Computed values

CsScTe2 [P63/mmc] by r2SCAN+D3(BJ) → formation energy -1.49 eV per atom
ThNAt [P4/nmm, no. 129] by r2SCAN+rVV10 → field gradient Vzz (Th) 35.8 ×10²¹ V/m², field gradient's asymmetry (Th) 0.00, quadrupole coupling size (Th) 2696 MHz, highest NQR line (Th) 809 MHz, field gradient Vzz (N) 0.69 ×10²¹ V/m², field gradient's asymmetry (N) 0.00
Ta5AlC2 [P-6m2, no. 187] by MVS → theoretical band gap 0.00 eV
Sr3IrGa3 [C2/m] by r2SCAN (remark: metallic, and in good metals electrons carry most of the heat) → bulk over shear modulus 2.97, longitudinal sound speed 3.12 km/s, transverse sound speed 1.50 km/s, mean sound speed 1.69 km/s, Debye temperature 168 K, minimum lattice thermal conductivity 0.38 W/(m K)
CsCl-type HfCo by PBE+D3 (remark: in its own antiferromagnetic order) → magnetic moment 0.00 μB per atom
Ba4In6O13 [Iba2, no. 45], at 300 K by r2SCAN → median free path (heat carriers) 20 nm, median speed (heat carriers) 2.3 km/s, median lifetime (heat carriers) 8.3 ps
Ca3SeO6 [R-3, no. 148], at 300 K by r2SCAN → lattice thermal conductivity 8.9 W/(m K), isotopically pure lattice thermal conductivity 9.0 W/(m K), lattice thermal conductivity in 100 nm grains 5.4 W/(m K), lattice thermal diffusivity 3.7 mm²/s, isochoric heat capacity 2.40 MJ/(m³ K), heat capacity weighted anharmonic linewidth percent of frequency 1.5
amorphous Ge36As30Se34 by r2SCAN+rVV10 (remark: a learned potential made the glass) → density 4.780 g/cm³, Young's modulus 32.691 GPa, mean coordination 3.013, mean bond length 2.458 Å, formation energy -0.044 eV/atom
YCuW2O8 [P2/c] by HSE06 → theoretical band gap 2.45 eV
La4Ni3Rh [Pmm2, no. 25] by r2SCAN → colour CIELAB (L*) 80, colour CIELAB (a*) -1, colour CIELAB (b*) 3, colour CIELAB (C*) 3
Y2VO5 [Pnma] by r2SCAN → formation energy -3.48 eV per atom
Ba2AlGe2 [Ibam] by r2SCAN → absorption of a small sphere in water (400 to 700 nm) 14 μm²/μm³, absorption of a small sphere in water (700 to 1350 nm) 7.4 μm²/μm³